DFT results

According to r²SCAN, Ti4VGa5 in P4/mmm has a V/N of 15.2 Å³/atom.

At the r2SCAN+U level, monoclinic CoBa₂Si₂O₇ shows a modulus of rigidity (G) of 33 GPa and an elastic modulus (E) of 88 GPa.

At the r²SCAN level, ordered SnTe₀.₅S₀.₅ in Pmn2₁, No. 31 shows an electron Fröhlich coupling constant α of 0.44, a large electron polaron binding energy of 10.2 meV, a large-polaron mass m_pol (electrons) of 0.326 m_0, a Fröhlich αh of 0.41, a large hole polaron binding energy of 9.5 meV and a m_pol* (large hole polaron) of 0.246 m_0.

According to r2SCAN+rVV10 shifted to the HSE06 gap, MgPb₂Cs₃Br₉ in P3̄m1, No. 164 has a photon energy at which the direct absorption coefficient reaches 1 μm⁻¹ of 3.61 eV, a theoretical E_onset − Eg of 0.14 eV, a photon energy at which the direct absorption coefficient reaches 10 μm⁻¹ of 3.84 eV, an α_direct at λ = 589 nm of 0.00 per μm and an ideal solar cell efficiency for a 0.5 μm thick absorber with direct absorption only of 0.8 %.

According to r²SCAN, the 119Sn nuclear gamma resonance (NGR) spectrum of Sn₃MgSc in Pbcm, No. 57 has an average isomer shift relative to CaSnO₃ or SnO₂ of 2.24 mm/s.

According to PBEsol, MoRuTi₂N₂ in Imm2, No. 44 has a lowest optical phonon frequency at Γ (imaginary shown as negative) of 173.9 1/cm, a total EPC strength λ of 0.314 and an electronic mean free path at T = 300 K of 5.505 nm.

According to r²SCAN, Sc₅YSe₆ in C2/m, No. 12 has an unscreened Drude plasma energy of 5.15 eV, a smallest principal value of unscreened ħω_p of 4.73 eV, a lowest plasmon energy of 2.49 eV, an optical transparency window width ΔE above the plasmon of 0.00 eV, a LSPR quality factor −ε′/ε″ (λ = 633 nm) of 1.5 and a solar absorptance of an opaque sample of 36 %.

According to WC, Ti₂ZrPb₃O₉ in Cmmm, No. 65 (at 6 GPa) has a V/N of 12.5 Å³/atom.